* Ca₃P [P2₁/m]: r2SCAN+rVV10 elastic tensor component C46 0.6 GPa
* HgCdTe₂(100) [P4̄m2] [zincblende (110)]/CdS(110) [F4̄3m] interface: r2SCAN+rVV10 with HSE06 band edges VBO (HgCdTe₂ − CdS) 1.15 eV, CBO (HgCdTe₂ − CdS) -0.525 eV
* EuBN₂ [R3̄c]: r²SCAN theoretical band-gap energy 0.0 eV
* Ag₂HgGeTe₄ [I4̄], (213) slab: r²SCAN surface formation energy 0.3 J/m²